Simulation summary

crystal & symmetry & functional & intrinsic (phonon-limited) resistivity along the easy transport direction at 300 K [μΩ cm] & resistivity anisotropy ρ$_{max}$/ρ$_{min}$ & ρ$_{ph}$(77 K) from Ziman's resistivity formula [μΩ cm] & temperature coefficient of resistivity (TCR) due to electron-phonon scattering at 300 K [% per K] & Drude relaxation time at 300 K [fs] & PBEsol plasma energy [eV] \\
\hline
Ti$_{3}$GeC$_{2}$ MAX phase & - & DFT (PBEsol) & 13.92 & 1.39 & 1.50 & 0.436 & 19.0 & 4.10 \\
Zr$_{3}$Ge$_{2}$ & P4/mbm, #127 & DFT (PBEsol) & 29.87 & 1.21 & 4.83 & 0.367 & 11.5 & 3.55 \\
full-Heusler ScPd$_{2}$Sn & - & DFT (PBEsol) & 51.49 & 1.00 & 11.71 & 0.340 & 5.0 & 4.37 \\